Calculated properties

formula  symmetry  theory  imaginary dielectric function ε2 (interband only) at 0.5 eV  imaginary dielectric function ε2 (interband only) at 0.75 eV  imaginary dielectric function ε2 (interband only) at 1 eV  imaginary dielectric function ε2 (interband only) at 1.25 eV  imaginary dielectric function ε2 (interband only) at 1.5 eV  imaginary dielectric function ε2 (interband only) at 2 eV
Heusler LiIrGa2  -  r²SCAN  37  27  17  9.3  5.8  4.5
tetragonal LaIr2Al2  P4/nmm, tetragonal  r²SCAN  50  28  19  20  27  21